First-principles data

Task: estimate the GGA-PBE result for hexagonal IrCsSe2 [No. 194].
Answer: magnetic moment per formula unit 0.00 μB

Task: estimate the r2SCAN+rVV10 result for cubic BiNiNd [No. 216] (remark: 4f moments left out).
Answer: magnetic moment per formula unit 0.00 μB

Q: What does r2SCAN+U give for beta-MnO2 [P42/mnm]?
A: The magnetic moment per formula unit is 0.00 μB.

Task: estimate the r²SCAN result for FeAlSi2 [Cmcm].
Answer: magnetic moment per formula unit 0.00 μB

Task: estimate the r²SCAN result for HfV2Se4 [Imma].
Answer: magnetic moment per formula unit 0.00 μB

Task: estimate the r²SCAN result for trigonal InPd3Mg3Sb2 [No. 156].
Answer: magnetic moment per formula unit 0.00 μB

Task: estimate the r²SCAN result for G-phase Co16Hf6Si7.
Answer: magnetic moment per formula unit 0.00 μB

Q: What does r²SCAN give for tetragonal MnNdGe [No. 129] (remark: 4f moments left out)?
A: The magnetic moment per formula unit is 0.00 μB.

Task: estimate the r2SCAN+rVV10 result for cubic Rb4I3Br [No. 221].
Answer: magnetic moment per formula unit 0.00 μB

Q: What does LAK give for trigonal Al3Zn34Sr18P35 [No. 156]?
A: The magnetic moment per formula unit is 0.00 μB.

Task: estimate the r²SCAN result for tetragonal In2Ti6N [No. 139] (remark: the magnetic order is undecided).
Answer: magnetic moment per formula unit 2.75 μB

Q: What does r2SCAN+rVV10 give for HfSiSe [I4/mmm]?
A: The magnetic moment per formula unit is 0.00 μB.

Q: What does r²SCAN give for monoclinic RuMgY2O6 [No. 14]?
A: The magnetic moment per formula unit is 0.00 μB.

Task: estimate the r2SCAN+rVV10 result for tetragonal Pd15TiLa16Sb32 [No. 121].
Answer: magnetic moment per formula unit 0.00 μB

Q: What does r2SCAN+rVV10 give for trigonal Ce2Cs2SeS3 [No. 156]?
A: The magnetic moment per formula unit is 0.00 μB.

Q: What does r²SCAN give for tetragonal Os2ThSi2 [No. 139]?
A: The magnetic moment per formula unit is 0.00 μB.

Task: estimate the r²SCAN result for triclinic Bi9Si6O26 [No. 1].
Answer: magnetic moment per formula unit 1.00 μB

Task: estimate the r2SCAN+rVV10 result for monoclinic BeY4I5 [No. 12].
Answer: magnetic moment per formula unit 0.00 μB

Task: estimate the r2SCAN+U result for orthorhombic CaNiMoO6 [No. 19].
Answer: magnetic moment per formula unit 0.00 μB

Q: What does r²SCAN give for CsLaRh4P4 [P4/mmm]?
A: The magnetic moment per formula unit is 0.47 μB.

Q: What does GGA-PBE give for Rb2AuSb [Cmcm]?
A: The magnetic moment per formula unit is 0.00 μB.

Q: What does r²SCAN give for monoclinic RuInZn2O6 [No. 15]?
A: The magnetic moment per formula unit is 0.00 μB.

Task: estimate the r²SCAN result for tetragonal TcReSr2O6 [No. 87].
Answer: magnetic moment per formula unit 0.00 μB

Task: estimate the r2SCAN+rVV10 result for tetragonal Zn3MgTe4 [No. 115].
Answer: magnetic moment per formula unit 0.00 μB

Task: estimate the r2SCAN+rVV10 result for K2LiCuTe2 [P-6m2].
Answer: magnetic moment per formula unit 0.00 μB

Q: What does r²SCAN give for wolframite-type MoMnO4?
A: The magnetic moment per formula unit is 0.00 μB.

Q: What does r²SCAN give for Ta3Co2Ir9Zn4 [Cmmm]?
A: The magnetic moment per formula unit is 0.00 μB.

Task: estimate the r²SCAN result for monoclinic ZnCd3P8 [No. 4].
Answer: magnetic moment per formula unit 0.00 μB

Q: What does r²SCAN give for SiNH [Pca21]?
A: The magnetic moment per formula unit is 0.00 μB.

Q: What does r²SCAN give for tetragonal Zn2Pt3LiH [No. 123]?
A: The magnetic moment per formula unit is 0.00 μB.

Q: What does r²SCAN give for CuCoAl2 [P4/mmm] (remark: other calculations of this phase find no net moment)?
A: The magnetic moment per formula unit is 0.65 μB.

Task: estimate the r²SCAN result for trigonal ThPbI6 [No. 163].
Answer: magnetic moment per formula unit 0.00 μB